First-principles data

We ran HSE06 + SOC on electrons as charge carriers in Rb2GeS3 in No. 12 and found that its thermopower at 600 K for a doping level of 1e+18 cm⁻³ is -611 uV/K, its thermopower at 600 K for a doping level of 1e+19 cm⁻³ is -413 uV/K, its thermopower at 600 K for a doping level of 1e+20 cm⁻³ is -223 uV/K and its thermopower at 600 K for a doping level of 1e+21 cm⁻³ is -68 uV/K.
We ran r²SCAN + SOC on holes in the valence band of strontium calcium telluride (SrCa2Te3) in No. 164 and found that its thermopower at 600 K for a doping level of 1e+18 cm⁻³ is 544 uV/K, its thermopower at 600 K for a doping level of 1e+19 cm⁻³ is 348 uV/K and its thermopower at 600 K for a doping level of 1e+20 cm⁻³ is 165 uV/K.
We ran r²SCAN + SOC on electrons as charge carriers in scandium lead boride (Sc3PbB) in No. 221 (remark: The undoped crystal's own electrons and holes change the coefficient by 10 μV/K or more up to 10²¹ per cm³ at 300 K, up to 10²¹ at 600 K and up to 10²¹ at 900 K, and the second set's often at heavier doping and lower temperature too. Those values, of which some even have their sign reversed, hang on the overlap, and on giving electrons and holes the same relaxation time. r2SCAN can close a real gap. HSE06 gives these bands no gap) and found that its thermopower at 600 K for a doping level of 1e+18 cm⁻³ is 39 uV/K, its thermopower at 600 K for a doping level of 1e+19 cm⁻³ is 39 uV/K, its thermopower at 600 K for a doping level of 1e+20 cm⁻³ is 34 uV/K and its thermopower at 600 K for a doping level of 1e+21 cm⁻³ is -27 uV/K.
We ran HSE06 + SOC on holes in Ir2Se3 in R-3c and found that its thermopower at 600 K for a doping level of 1e+18 cm⁻³ is 536 uV/K, its thermopower at 600 K for a doping level of 1e+19 cm⁻³ is 346 uV/K, its thermopower at 600 K for a doping level of 1e+20 cm⁻³ is 207 uV/K and its thermopower at 600 K for a doping level of 1e+21 cm⁻³ is 107 uV/K.
We ran r²SCAN + SOC on holes in the valence band of Zn2SnSiAs4 in No. 121 (remark: The undoped crystal's own electrons and holes change the coefficient by 10 μV/K or more up to 10¹⁹ per cm³ at 600 K and up to 10¹⁹ at 900 K, and the second set's often at heavier doping and lower temperature too. Those values, of which some even have their sign reversed, hang on the gap, and on giving electrons and holes the same relaxation time. r2SCAN usually makes a gap too narrow. HSE06 gives these bands a gap of 0.69 eV) and found that its thermopower at 600 K for a doping level of 1e+18 cm⁻³ is 34 uV/K, its thermopower at 600 K for a doping level of 1e+19 cm⁻³ is 336 uV/K, its thermopower at 600 K for a doping level of 1e+20 cm⁻³ is 189 uV/K and its thermopower at 600 K for a doping level of 1e+21 cm⁻³ is 82 uV/K.
When electrons in 3R-MoSeS in R3m is calculated with HSE06 + SOC, the thermopower at 600 K for a doping level of 1e+18 cm⁻³ is -718 uV/K, the thermopower at 600 K for a doping level of 1e+19 cm⁻³ is -520 uV/K, the thermopower at 600 K for a doping level of 1e+20 cm⁻³ is -324 uV/K and the thermopower at 600 K for a doping level of 1e+21 cm⁻³ is -144 uV/K.
We ran r²SCAN + SOC on holes in the valence band of strontium zinc sulfide (Sr2ZnS3) in No. 62 and found that its thermopower at 600 K for a doping level of 1e+18 cm⁻³ is 671 uV/K, its thermopower at 600 K for a doping level of 1e+19 cm⁻³ is 473 uV/K, its thermopower at 600 K for a doping level of 1e+20 cm⁻³ is 279 uV/K and its thermopower at 600 K for a doping level of 1e+21 cm⁻³ is 103 uV/K.
We ran r²SCAN + SOC on electrons as charge carriers in strontium hafnium oxide (Sr4Hf3O10) in No. 139 and found that its thermopower at 600 K for a doping level of 1e+18 cm⁻³ is -542 uV/K, its thermopower at 600 K for a doping level of 1e+19 cm⁻³ is -345 uV/K, its thermopower at 600 K for a doping level of 1e+20 cm⁻³ is -161 uV/K and its thermopower at 600 K for a doping level of 1e+21 cm⁻³ is -61 uV/K.